Simulation summary

trigonal SrAgAlF<sub>6</sub> (P-31c, #163), hole carriers | HSE06 + SOC (remark: The holes are so heavy that they may hop rather than move in bands, which the calculation assumes) | thermopower S with 1e+18 carriers/cm³ at 600 K 877 μV/K | thermopower S with 1e+19 carriers/cm³ at 600 K 678 μV/K | thermopower S with 1e+20 carriers/cm³ at 600 K 480 μV/K | thermopower S with 1e+21 carriers/cm³ at 600 K 280 μV/K
hexagonal Ti<sub>10</sub>Ga<sub>3</sub>Sb<sub>3</sub> (P-62m, #189) | r2SCAN | formation energy -0.54 eV atom⁻¹
strontium sulfoapatite (Sr<sub>10</sub>(PO<sub>4</sub>)<sub>6</sub>S), electrons in the conduction band | HSE06 + SOC | peak τ-scaled power factor σS²/τ at 300 K 3.7 ×10¹⁰ W/(m K² s) | peak τ-scaled power factor σS²/τ at 600 K 9.5 ×10¹⁰ W/(m K² s) | peak τ-scaled power factor σS²/τ at 900 K 14 ×10¹⁰ W/(m K² s)
rhombohedral GeSc<sub>2</sub>STe<sub>3</sub> (R3m, #160), +1% equibiaxial strain in (0001) | r2SCAN+rVV10 | lowest optical-branch frequency at the BZ center (negative for an imaginary mode) 35.26 cm^-1
monoclinic Ba<sub>3</sub>PtBi<sub>3</sub> (C2/m, #12) | r2SCAN+rVV10 | Ba 5d PDOS at E<sub>F</sub> (states/eV/Ba atom) 0.22 | Pt 5d PDOS at E<sub>F</sub> (states/eV/Pt atom) 0.40 | Bi 6s PDOS at E<sub>F</sub> (states/eV/Bi atom) 0.015 | Bi 6p PDOS at E<sub>F</sub> (states/eV/Bi atom) 0.45
tetragonal V<sub>8</sub>W (I4/mmm, #139) | r2SCAN | plasma frequency ω<sub>p</sub> 4.42 eV | RMS Fermi velocity 2.79 ×10⁵ m/s | ρ·λ 7.69 ×10⁻¹⁶ Ω m² | minimum plasma energy ħω_p 3.77 eV | ħω_p (max) 5.49 eV | product of bulk resistivity and mean free path (ρ<sub>0λ</sub>) along the optimal axis 4.89 ×10⁻¹⁶ Ω m²
orthorhombic CaNb<sub>2</sub>O<sub>4</sub> (Pbcm, #57) | DD-r2SCANH with spin-orbit coupling | calculated band gap E<sub>g</sub> 2.20 eV
HfZrMoIr (F-43m), (110) surface, 9.2 Å film | r2SCAN | density of states N(E) averaged over approximately E<sub>F</sub> ± 0.2 eV 0.990 states/eV per atom
Nb4FeNi (P4/mcc) | r2SCAN | density of states at the Fermi level 0.90 per eV per atom
tetragonal lithium scandate (P4/nmm, #129) | r2SCAN | magnetic moment 0.00 Bohr magnetons per atom
Ba2 Rb3 Se6 U1 (C2/m) | r2SCAN+rVV10 | energy above the convex hull 0.0 meV atom⁻¹ | cohesive energy (E<sub>coh</sub>) 4.24 eV atom⁻¹ | mass per unit volume 4.90 g/cc | heat of formation with spin-orbit effects included -1.818 eV atom⁻¹
cubic ZrNi<sub>4</sub>Ga (F-43m, #216) | HISS | density of states N(E) averaged over approximately E<sub>F</sub> ± 0.4 eV 0.541 states/eV per atom